Simulation summary

Within a learned potential, amorphous As60Te40 is found to have a density ρ of 5.211 g cm⁻³, a total atomic number density of 32.69 atoms/nm³ and a mean coordination number (MCN) of 2.695.
Within r²SCAN, rhombohedral Sc3RhZn8 (R3m, No. 160) is found to have a Rh-site Vzz of 0.97 ×10²¹ V/m² and an electric field gradient asymmetry η at the rhodium nucleus of 0.00.
Within r²SCAN, tetragonal La2PtAuAl6 (P4mm, No. 99) is found to have a root-mean-square Fermi velocity of 0.55 ×10⁶ m/s, a logarithmic average phonon frequency ω_log of 16 meV, an Allen–Dynes root-mean-square phonon frequency ω2 of 22 meV, a λ⟨ω²⟩ of 200 meV², an energy below which phonons contribute 50% of the EPC constant λ of 13 meV and an energy of the highest-frequency phonon mode of 43 meV.
tetragonal Ba2Pt2ZnIn (P-4m2, No. 115) was studied in r²SCAN, where its shear modulus μ equals 10 GPa and its elastic modulus equals 28 GPa.